Simulation summary

| formula | symmetry | case | functional | remark | result |
|---|---|---|---|---|---|
| BaAg | Pm-3m | - | r²SCAN | - | mean Bader basin volume (Ba) 30.2 Å³; mean Bader basin volume (Ag) 37.8 Å³ |
| Pt$_{3}$Pb/β-Ga$_{2}$O$_{3}$ (100) interface | - | - | r2SCAN with HSE06 band edges | this method failed its lab check | electron barrier 0.66 eV; hole barrier 3.52 eV |
| BeGeAsP | I2$_{1}$2$_{1}$2$_{1}$ | - | r²SCAN | - | elastic constant (C11) 147 GPa; elastic constant (C12) 52.7 GPa; elastic constant (C13) 51.1 GPa; elastic constant (C22) 147 GPa; elastic constant (C23) 50.3 GPa; elastic constant (C33) 151 GPa |
| Cu$_{3}$Ti$_{2}$Nb$_{2}$O$_{12}$ | C2/m | - | r2SCAN+U | - | formation energy -2.38 eV per atom |
| W$_{3}$FeB$_{4}$ | Pmm2 | - | r²SCAN | - | states at the Fermi level per eV per atom of its element (W 5d) 0.32; states at the Fermi level per eV per atom of its element (Fe 3d) 0.72; states at the Fermi level per eV per atom of its element (B 2p) 0.057 |
| Si$_{2}$N$_{2}$O | Cmc2$_{1}$ | complex of a P dopant on a Si site and a P dopant on a Si site (P$_\text{Si}$–P$_\text{Si}$) | HSE06 | - | transition level above valence band (+2/0) 3.31 eV; transition level below conduction band (+2/0) 3.29 eV; transition level above valence band (0/-2) 5.49 eV; transition level below conduction band (0/-2) 1.12 eV |
| Mg$_{2}$GaSi | Amm2 | - | r²SCAN | - | unscreened plasma energy of free electrons 4.84 eV; least unscreened plasma energy over polarisations 3.98 eV; lowest plasmon 14.13 eV; sunlight absorbed by an opaque piece 48 %; daylight through a 10 nm film 16 %; width of hyperbolic range 0.19 eV |
| SrAg$_{2}$Ga$_{2}$ | I4/mmm | - | r²SCAN | doubtful | lowest optical phonon at the zone centre (negative if imaginary) 35.63 cm⁻¹ |